First-principles data

rhombohedral BiFeO₃ by r2SCAN+rVV10 → computed widest gap near the Fermi level 1.929 eV, computed gap between filled and empty levels 1.929 eV
orthorhombic C₁₂H₈N₄O (space group Fdd2, No. 43) by r2SCAN+rVV10 shifted to the HSE06 gap → onset of direct absorption at 1 per μm 4.56 eV, computed onset above band gap 0.05 eV, onset of direct absorption at 10 per μm 4.62 eV, direct absorption at 589 nm 0.00 per μm, efficiency of an ideal solar cell 0.5 μm thick by direct absorption 0.0 %
AgCuGa2Te2Se2 (space group C2) by r2SCAN+rVV10 → volume 25.6 Å³/atom
tetragonal Ba₃Cu₃Sc₄O₁₂ (space group I4/mcm, No. 140) by r2SCAN + SOC → spin magnetisation 0.12 T
orthorhombic SnSbF₅ (space group Pbcm, No. 57) by r2SCAN+rVV10 → field gradient Vzz (Sn) -16.9 ×10²¹ V/m², field gradient's asymmetry (Sn) 0.07, field gradient Vzz (Sb) -33.8 ×10²¹ V/m², field gradient's asymmetry (Sb) 0.04, quadrupole coupling size (Sb) 443 MHz, highest NQR line (Sb) 133 MHz
trigonal W₂MoTe₄Se₂ (space group P3m1, No. 156), electrons in the conduction band by r2SCAN + SOC (remark: The undoped crystal's own electrons and holes change the coefficient by 10 μV/K or more up to 10¹⁸ per cm³ at 300 K, up to 10¹⁹ at 600 K and up to 10²⁰ at 900 K, and the second set's often at heavier doping and lower temperature too. Those values hang on the gap, and on giving electrons and holes the same relaxation time. r2SCAN usually makes a gap too narrow. HSE06 gives these bands a gap of 0.38 eV) → Seebeck coefficient at 900 K (doping 1e+18 per cm³) -102 μV/K, Seebeck coefficient at 900 K (doping 1e+19 per cm³) -138 μV/K, Seebeck coefficient at 900 K (doping 1e+20 per cm³) -161 μV/K, Seebeck coefficient at 900 K (doping 1e+21 per cm³) -64 μV/K
tetragonal BaMg₆Sn₂ (space group P4/mmm, No. 123) by r2SCAN → plasma frequency 4.33 eV, rms Fermi velocity 8.44 ×10⁵ m/s, resistivity times mean free path 23.1 ×10⁻¹⁶ Ω m², lowest plasma frequency 4.10 eV, highest plasma frequency 4.75 eV, resistivity times mean free path along best axis 20.8 ×10⁻¹⁶ Ω m²
Y₂SiO₅(10-1)/BaZnOS(110) junction by r2SCAN+rVV10 → work of separation 1.67 J/m², shortest distance across 1.95 Å, interface dipole 1.48 eV
monoclinic Fe₂CoPt₂ (space group C2/m, No. 12) by r2SCAN → density 13.9 g/cm³
tetragonal Ce₂Sb (space group I4/mmm, No. 139) by r2SCAN+rVV10 → electrons per atom (filled shells, Ce 5d) 2.3, band centre from the Fermi level (filled shells, Ce 5d) -1.62 eV, electrons per atom (filled shells, Ce 4f) 1.2, band centre from the Fermi level (filled shells, Ce 4f) -0.36 eV, electrons per atom (filled shells, Sb 5s) 1.4, band centre from the Fermi level (filled shells, Sb 5s) -9.29 eV
monoclinic RbPbMnCl₅ (space group C2/c, No. 15) by r2SCAN+U+rVV10 → mean spins with what they induce (Mn) 5 μB
chalcopyrite MgSiAs₂ by r2SCANh, of the electrons alone, at long wavelengths → birefringence 0.064, refractive index 2.873